According to DFT (r2SCAN), NiPd4Pt in C2/m has a volume of 14.5 Å³/atom.